Formula, Symmetry, System, Method, Remark, Result
Mg7Bi3N2, Cmmm, -, r²SCAN+rVV10, -, CIE 1976 lightness 67; colour parameter a* -7; b* coordinate in CIELAB colour space -3; C* (CIELAB color) 7
In2SiSe3, P-1, -, r²SCAN+rVV10, -, hole effective mass at 17° from the b axis 0.25 m_0; hole mass along an axis tilted 20° from [111] 0.34 m_0; hole mass along an axis tilted 26° from [10−1] 1.9 m_0
Hf2ON2, P21/m, -, r²SCAN, -, energy above hull (E_hull) 105 meV per atom; E_coh 7.39 eV atom⁻¹; density ρ 10.72 g/cm3; heat of formation with spin-orbit effects included -2.361 eV atom⁻¹
C6H10S6, C2, 6 GPa, rVV10, -, hole effective mass (harmonic mean over directions) 2.376 m_0
Ca3Au4In4, Immm, -, r²SCAN, -, spectral width of the indefinite-permittivity range 0.00 eV; avg. Im ε_inter for λ from 800 to 2500 nm 42
Y6BiAs3P2, C2/m, -, r²SCAN+rVV10, -, "abs. cross section per particle volume (small sphere in water, 400–700 nm) 12 μm²/μm³; abs. cross section per particle volume (small sphere in water, 700–1350 nm) 4.5 μm²/μm³"
C16H16HgN2O8S2, P-1, -, HSE06, -, calculated energy band gap 3.71 eV
Na2NiFeF7 weberite, -, -, PBEsol+DMFT, not the ground state, largest persistent d-electron local moment in the paramagnet 4.835 μ_B; highest instantaneous on-site magnetic moment of the d electrons 4.851 μ_B
Zr5Sn3B, P63/mcm, -, r²SCAN, -, reflectivity at 450 nm 48 %; reflectivity at 550 nm 53 %; reflectivity at 633 nm 49 %; reflectivity at 650 nm 48 %
icosahedral boron arsenide (B6As), -, tellurium-on-arsenic substitution, r²SCAN with HSE06 band edges, further charges may be stable, charge-state transition level (0/+1) referenced to the VBM 2.79 eV; charge-state transition level (0/+1) under the CBM 0.61 eV
Ca2Rh3IrSb4, P-4m2, -, r²SCAN, -, net spin magnetic moment including spin–orbit interaction 0.19 μB per formula unit
SrTeS3, Pna21, -, HSE06, -, calculated energy band gap 2.01 eV
V3S, I-42m, -, r²SCAN, -, interband ε_2 at 3 eV 20; interband ε_2 at 5 eV 8.9
ordered Cs0.2Na0.8Br, C2/m, -, r²SCAN+rVV10, -, m_h* (∥ b) 2.7 m_0; effective mass of holes at 11° to the c-axis 5.5 m_0; m_h* (11° from a*) 6.3 m_0
Fr2GeS3, C2/m, -, r²SCAN+rVV10, -, energy above hull (E_hull) 0.0 meV per atom; density ρ 4.87 g/cm3; heat of formation with spin-orbit effects included -1.118 eV atom⁻¹
YPt5, Cmmm, -, r²SCAN, -, Y-site V_zz 1.78 ×10²¹ V/m²; EFG asymmetry parameter η at the Y site 0.05
vertical ZrS2/W0.25Mo0.75Se2 heterostructure of monolayers, -, -, r²SCAN+rVV10 with HSE06 band edges, -, conduction band offset ΔE_c (positive if lower in W0.25Mo0.75Se2) -1.19 eV
Rb2Li2GeO4, P-1, -, r²SCAN, -, cell volume per atom 15.0 Å³/atom
BaPtAs2, Cmcm, -, LDA, doubtful: it includes the strain energy of another functional's geometry, formation energy per atom -0.90 eV atom⁻¹
SrLaAuSe2S, Cmcm, -, r²SCAN+rVV10, -, bulk modulus K 55 GPa
CoAlO3, R3c, treated as non-magnetic, r²SCAN+U, -, formation energy per atom -2.29 eV atom⁻¹
Zn3In2Se6, R3, -, r²SCAN+rVV10 shifted to the HSE06 gap, -, long-wavelength refractive index 2.56; high-frequency relative permittivity 6.57; refractive index n (λ = 589 nm) 2.85; birefringence Δn at long wavelengths 0.012; birefringence at 589 nm 0.059; direct absorption onset at α = 1 μm⁻¹ 1.97 eV
Zr2Bi, Cmcm, -, r²SCAN, -, magnetic moment 0.17 μB per atom
Ta4N5, I4/m, "boron-on-nitrogen substitution (5-fold site), 1 out of 20", PBEsol, -, electronic DOS in a window of about ±0.4 eV centered on the Fermi energy 0.209 states/eV per atom
spinel Mg2SiO4, -, "aluminum-on-silicon substitution, in the growth limit that most favours this defect", r²SCAN with HSE06 band edges, further charges may be stable, energy of defect formation with the Fermi level at the gap centre 0.04 eV
ferroelectric orthorhombic HfO2, -, complex of a magnesium-on-hafnium substitution and a titanium-on-hafnium substitution, PBE0, the host may rearrange around Mg_Hf–Ti_Hf(0), charge-state transition level (-2/0) referenced to the VBM 1.88 eV
Ba3Sc4O9, R-3, "(01-12) surface, ending in BaO over O, from the bulk band edges", HSE06, -, surface electron affinity -0.17 eV
Hf6CN5, C2/m, -, r²SCAN with the coupling to phonons, -, electronic specific heat coefficient γ calculated with r2SCAN 11.34 mJ/(mol K²)
Cs2Te2, Pbam, n-type carriers, HSE06+SOC, -, maximum PF/τ at 300 K 9.2 ×10¹⁰ W/(m K² s); maximum PF/τ at 600 K 18 ×10¹⁰ W/(m K² s); maximum PF/τ at 900 K 25 ×10¹⁰ W/(m K² s)
KMgCdInSe2S2, C2, -, r²SCAN, -, cell volume per atom 28.1 Å³/atom
LaSc3Zn4, P4/mmm, -, PBEsol, -, electronic DOS in a window of about ±0.4 eV centered on the Fermi energy 0.927 states/eV per atom
wolframite InNbO4, -, "palladium-on-indium substitution, 1 out of 4", PBEsol, -, net spin magnetic moment per cell 1 μ_B; largest local magnetic moment (spin contribution) 0.521 μ_B